First-principles data

With r2SCAN, we obtain for Y₂NbCo₂ (Immm) a magnetic moment per atom of 0.00 μB per atom.